Computed values

When Fe2OF3 (No. 8) is calculated with r²SCAN+U, the magnetic Curie temperature is 209 K, the mean-field critical temperature is 465 K, the Weiss temperature θW is -592 K and the spin wave (SW) bandwidth WSW is 60 meV. We ran r²SCAN+rVV10 on LaScTe2 (No. 160) and found that its K0 is 63 GPa. We ran r2SCAN on Sr5PtAu (No. 11) and found that its DOS at the Fermi level is 0.72 per eV per atom. As measured, TiAl3 (I4/mmm) has a formation enthalpy of -34 kcal/mol. We ran LDA on TiAl3 (P63/mmc) (remark: doubtful: it includes the strain energy of another functional's geometry) and found that its formation energy is -0.34 eV per atom. We ran r²SCAN+rVV10 on Nb(110) on Ga2O3(100) (β-gallia structure) and found that its interfacial distance is 1.18 Å. When Sn3PdNi12 (No. 123) is calculated with MACE-MPA-0 (machine-learned potential), the average volume per atom is 12.7 Å³/atom. When Hf3AlBiN2 (No. 10) is calculated with r2SCAN, the formation energy is -1.08 eV per atom. When the (310) ReTc3 surface (No. 223) is calculated with PBEsol, the E_surf is 3.28 J m-2. We ran r2SCAN on Ba2BiScO6 (Fm-3m) and found that its E_above_hull is 0.0 meV/atom, its crystal binding energy relative to isolated atoms is 5.42 eV per atom, its density ρ is 7.04 g/cm^3 and its formation energy per atom including spin-orbit coupling is -2.630 eV per atom. When Al5Sb3Se3 (No. 25) (ε_[010] = +0.8%, uniaxial) is calculated with HLE17, the me* is 0.23 mₑ. When EuZrS3 (Pnma) is calculated with r2SCAN, the rms displacement u_rms of Eu along [100] at T = 298 K is 0.092 Å, the b-axis RMS displacement of Eu at 298 K is 0.119 Å, the root mean square atomic displacement (Eu, ∥ c, 298 K) is 0.117 Å, the rms displacement u_rms of Zr along [100] at T = 298 K is 0.082 Å, the b-axis RMS displacement of Zr at 298 K is 0.083 Å and the root mean square atomic displacement (Zr, ∥ c, 298 K) is 0.089 Å. We ran r²SCAN+U on Mn2HF3 (No. 14) and found that its density ρ is 3.69 g/cm^3. We ran PBEsol on Mg2CoSn (No. 194) (+1% (0001) biaxial strain) and found that its average volume per atom is 18.1 Å³/atom. We ran DD-RSH-CAM on a C_O center in Ag2PO3F (No. 15) (Wyckoff position 8f (0.18, 0.34, 0.32)) and found that its (+1/0) defect level above the top of the valence band is 1.34 eV, its (+1/0) defect level below the bottom of the conduction band is 3.29 eV, its (0/-1) defect level above the top of the valence band is 2.98 eV, its (0/-1) defect level below the bottom of the conduction band is 1.65 eV, its (-1/-2) defect level above the top of the valence band is 4.09 eV and its (-1/-2) defect level below the bottom of the conduction band is 0.54 eV. When CsMgSb (No. 129) is calculated with r²SCAN+rVV10, the mean on-site interatomic force constant (IFC) for Cs is 29 N/m, the mean on-site interatomic force constant (IFC) for Mg is 62 N/m and the mean on-site interatomic force constant (IFC) for Sb is 78 N/m. We ran r²SCAN+rVV10 on C20H36N6NiS2 (No. 2) and found that its formation energy is -0.13 eV per atom. When Y3Cu4Ge2Si2 (No. 71) is calculated with r2SCAN, the single-crystal elastic constant C44 is 71.1 GPa, the single-crystal elastic constant C55 is 76.2 GPa and the single-crystal elastic constant C66 is 98.8 GPa. When FeSbSe (No. 14) is calculated with r2SCAN, the rms displacement u_rms of Fe along [100] at T = 298 K is 0.057 Å, the b-axis RMS displacement of Fe at 298 K is 0.057 Å, the root mean square atomic displacement (Fe, ∥ c, 298 K) is 0.057 Å, the rms displacement u_rms of Sb along [100] at T = 298 K is 0.064 Å, the b-axis RMS displacement of Sb at 298 K is 0.062 Å and the root mean square atomic displacement (Sb, ∥ c, 298 K) is 0.064 Å. We ran HSE06 on As vacancy in Be2Ge2As3P (C2) (site 2a at 0 0.77 0) and found that its (+1/0) defect level above the top of the valence band is 0.51 eV, its (+1/0) defect level below the bottom of the conduction band is 0.82 eV, its (0/-1) defect level above the top of the valence band is 0.82 eV and its (0/-1) defect level below the bottom of the conduction band is 0.51 eV. We ran MACE-MPA-0 (machine-learned potential) on LiBa2RuO6 (No. 225) and found that its lowest zone-center optical phonon frequency (negative if imaginary) is 107.2 cm^-1. We ran r2SCAN on Sr4MgIn2 (R-3m) and found that its Sr 4d PDOS at EF (states/eV/Sr atom) is 0.52, its In 5s PDOS at EF (states/eV/In atom) is 0.006 and its In 5p PDOS at EF (states/eV/In atom) is 1.60. When stannite-type Cu2MnSnSe4 is calculated with r2SCAN, the splitting between the top valence band and the next same-spin band is 0.01 eV. When MgPd3Au2 (Cmmm) is calculated with r2SCAN, the occupation n_4d per Pd atom is 9.5, the occupied Pd 4d band centre relative to EF is -2.28 eV, the occupation n_5d per Au atom is 9.7 and the occupied Au 5d band centre relative to EF is -4.21 eV. When BeCdSn2As4 (No. 121) is calculated with GW (G₀W₀@r²SCAN), the calculated band gap Eg is 0.67 eV.